r2SCAN+U+rVV10 run on KAgFe2Cl8 (space group P-3m1) finished: energy above hull = 62 meV/atom, density = 2.44 g/cm³
r2SCAN+rVV10 run on monoclinic LaSc3Te6 (space group P2_1/m, monoclinic) finished: energy above hull = 32 meV/atom, cohesive energy = 4.72 eV/atom, density = 5.76 g/cm³, formation energy with spin-orbit coupling = -1.517 eV/atom
r2SCAN run on trigonal KPrCr2O8 (space group P-3m1, trigonal) (remark: 4f levels left out) finished: energy above hull = 22 meV/atom, density = 3.07 g/cm³
r2SCAN+rVV10 run on orthorhombic C5H2Cl2N4 (space group P2_12_12_1, orthorhombic) finished: energy above hull = 179 meV/atom, cohesive energy = 5.04 eV/atom, density = 1.84 g/cm³
r2SCAN+U run on tetragonal Mn3Ta2O8 (space group I4_1/a, tetragonal) finished: energy above hull = 24 meV/atom, density = 6.96 g/cm³, formation energy with spin-orbit coupling = -2.682 eV/atom
r2SCAN+U run on orthorhombic Rb2TlCo2F7 (space group Imm2, orthorhombic) finished: energy above hull = 18 meV/atom, density = 5.53 g/cm³, formation energy with spin-orbit coupling = -2.514 eV/atom
r2SCAN run on monoclinic K3Y2AcO6 (space group C2/m, monoclinic) finished: energy above hull = 31 meV/atom, cohesive energy = 5.52 eV/atom, density = 4.92 g/cm³, formation energy with spin-orbit coupling = -2.905 eV/atom
r2SCAN run on orthorhombic SrCuF4 (space group Cmc2_1, orthorhombic) finished: energy above hull = 42 meV/atom, cohesive energy = 4.55 eV/atom, density = 4.61 g/cm³
r2SCAN+rVV10 run on monoclinic In3PaSn2Te6 (space group C2/m, monoclinic) finished: energy above hull = 64 meV/atom, cohesive energy = 3.53 eV/atom, density = 6.51 g/cm³, formation energy with spin-orbit coupling = -0.464 eV/atom
r2SCAN+rVV10 run on triclinic C8H10Br2Cl4N6O2Pd (space group P-1, triclinic) finished: energy above hull = 129 meV/atom, cohesive energy = 4.40 eV/atom, density = 2.41 g/cm³
r2SCAN+rVV10 run on triclinic Cd(C2H6OS)2(SCN)2 (space group P-1, triclinic) finished: energy above hull = 238 meV/atom, cohesive energy = 4.04 eV/atom, density = 1.98 g/cm³
r2SCAN run on tetragonal Rb3YF6 (space group I4/mmm, tetragonal) finished: energy above hull = 113 meV/atom, cohesive energy = 4.62 eV/atom, density = 3.25 g/cm³